First-principles data

According to LDA+U, La2FeAlO6 (space group R-3) (remark: not the ground state) has a total spin moment per formula unit of 5.0 μB. According to PBE+U, Zn2Cr2Ti2O9 (space group P-3c1) has a total spin moment per formula unit of 0.00 μB. At the r2SCAN level, tetragonal Ba₅Mn₂Cu₂Al₂As₆Te₂ (space group I4̄m2) shows a total spin moment per formula unit of 0.00 μB. According to r2SCAN+rVV10, RbF·2H2O (space group I4mm) has a total spin moment per formula unit of 0.00 μB. According to r2SCAN+rVV10, triclinic C₁₈H₂₀CuN₆O₁₀ (space group P1̄) has a total spin moment per formula unit of 1.00 μB. At the r2SCAN level, Er3Pd8Sb4 (space group Fm-3m) (remark: 4f moments left out) shows a total spin moment per formula unit of 0.00 μB. At the r2SCAN+rVV10 level, orthorhombic CuBe₂AlTe₄ (space group Pmn2₁) shows a total spin moment per formula unit of 0.00 μB. At the HSE06 level, chalcocyanite (CuSO₄) (remark: in its own antiferromagnetic order) shows a total spin moment per formula unit of 0.00 μB.